{"formula": "TiSbSe3", "sg": "Pnma", "xc": "hybrid DFT (HSE06)", "computed band gap [eV]": 0.92}
{"formula": "Y2Pd3Ge5", "sg": "Ibam", "xc": "DFT (r2SCAN)", "computed band gap [eV]": 0.00}
{"formula": "Lu2CrO6", "sg": "I-42m", "case": "+3% shear strain between [110] and [001]", "xc": "hybrid DFT (HSE06)", "computed band gap [eV]": 3.55}
{"formula": "YS2 (yttrium disulfide)", "sg": "C2/m", "case": "(010) face, 6.4 Å film", "xc": "HISS+SOC", "computed band gap [eV]": 3.01}
{"formula": "Ag2Ni3In", "sg": "R-3m", "case": "on the lattice of Mg2Ni3In", "xc": "r2SCAN+rVV10", "computed band gap [eV]": 0.00}
{"formula": "SrGa2TiO6", "sg": "C2/c", "xc": "hybrid DFT (HSE06)", "computed band gap [eV]": 5.34}
{"formula": "LaSnF5", "sg": "C2/c", "xc": "hybrid DFT (HSE06)", "computed band gap [eV]": 5.14}
{"formula": "Cd2Sn3S3Se2", "sg": "R-3m", "xc": "hybrid DFT (HSE06)", "computed band gap [eV]": 0.60}
{"formula": "La5InTe4", "sg": "I4/m", "xc": "hybrid DFT (HSE06)", "computed band gap [eV]": 0.00}
{"formula": "Ga2BiSbSe8", "sg": "Cmmm", "xc": "HSE03", "computed band gap [eV]": 0.00}
{"formula": "Li3N (lithium nitride)", "sg": "Pm-3m", "case": "-2% uniaxial strain along [001]", "xc": "hybrid DFT (HSE06)", "computed band gap [eV]": 1.67, "lab value": "unstrained Li3N (P6/mmm): band gap 2.2 eV (300 K)"}
{"formula": "SnSb6Te10", "sg": "R-3m", "xc": "r2SCAN+D3(BJ)", "computed band gap [eV]": 0.31}